When Ca2Y3O2N2H (I4/mmm) is calculated with r2SCAN+rVV10, the net moment per formula unit is 0.00 μB. When WSiO5 (C2/c) is calculated with r2SCAN+rVV10, the total magnetic moment is 0.00 μB/formula unit. We ran DFT (r2SCAN) on fresnoite (Ba₂O₈Si₂Ti) and found that its net magnetic moment is 0.00 μB per formula unit. We ran hybrid DFT (HSE06) on monoclinic CuScSeTe (P2₁/m, no. 11) and found that its net magnetic moment is 0.00 μB per formula unit. We ran DFT (r2SCAN) on monoclinic LiN₆Na (C2/m, no. 12) and found that its total spin moment is 0.00 μB/formula unit. When pyrite-type AuSb₂ is calculated with DFT (r2SCAN), the total spin moment is 0.00 μB/formula unit. We ran DFT (LDA) on tetragonal CHf₂N₂V (I4mm, no. 107) (remark: not the ground state) and found that its net moment per formula unit is 0.00 μB. We ran DFT (r2SCAN) on triclinic MgO₄TlV (P1, no. 1) and found that its magnetic moment is 0.00 μB per formula unit. When FeRh2Sn (I4/mmm) is calculated with DFT (r2SCAN), the total spin moment is 4.13 μB/formula unit. When hexagonal ReS₂Se₂V (P6̄m2, no. 187) is calculated with rev-vdW-DF2 (remark: another spin order may be lower), the net moment is 1.04 μB per formula unit. When monoclinic AgPtW (P2/m, no. 10) is calculated with DFT (r2SCAN), the magnetic moment is 0.00 μB/formula unit. We ran r2SCAN+rVV10 on TiNF (Imma) and found that its magnetic moment per formula unit is 0.00 μB. We ran HSE06+D3 on Pb2Bi2Se5 (P-3m1) and found that its magnetic moment per formula unit is 0.00 μB. When Ga5SbTe2 (I-42m) is calculated with r2SCAN+rVV10, the total spin moment is 0.00 μB/formula unit. When Ag3AsSe4 (I-42m) is calculated with DFT (r2SCAN), the total spin moment per formula unit is 0.00 μB. We ran B3LYP on tetragonal CoF₂ (P4₂/mnm, no. 136) (remark: in its own antiferromagnetic order) and found that its total magnetic moment is 0.00 μB/formula unit.